Computed values

orthorhombic barium germanate was studied in DFT-HSE06, where its cell volume equals 344.2 Å³, its number of atoms in the cell equals 20 and its volume per atom equals 17.21 Å³.
Within r²SCAN+rVV10, wadeite-type SnRb$_2$Si$_3$O$_9$ is found to have a cell volume (30 atoms) of 422.1 Å³.
MgCu2-type Al$_2$Ca was studied in DFT-PBEsol, where its cell volume equals 500.0 Å³ and its number of atoms in the cell equals 24.
InS (C2/m) was studied in rev-vdW-DF2, where its cell volume (8 atoms) equals 189.0 Å³.